Simulation summary

formula	symmetry	method	result
HfSn₂S₆	#148	rVV10	volume of the unit cell (hexagonal axes, 27 atoms) 638.1 Å³
MgY3N	Pm-3m	TM	unit cell volume 114.7 Å³; number of atoms in the cell 5
Al₂Ti	#225	MACE-MPA-0 (machine-learned potential)	conventional cell volume 230.5 Å³; number of formula units Z 4
MgScPt2Ga2	P-3m1	SCAN+rVV10	cell volume 97.33 Å³; number of formula units Z 1; volume per atom 16.22 Å³
CaCuSF	#129	r2SCAN	volume of the conventional unit cell (Z = 2) 120.0 Å³; volume per atom 15.00 Å³
Mg3HfTi2Ir3Ga3	Imm2	r2SCAN	volume of the conventional unit cell (Z = 2) 368.3 Å³
BaSrAl₄S₈	#21	PET-MAD-S 1.6 (machine-learned potential)	conventional cell volume 694.0 Å³; number of formula units Z 2
Sc₆Cd₅Si	#65	HSE06	volume of the unit cell (Z = 2) 509.2 Å³